Calculated properties

Calculations on Fe<sub>8</sub>Ni intermetallic (R-3) with r2SCAN meta-GGA yield a cell volume (hexagonal axes, Z = 3) of 312.9 Å³.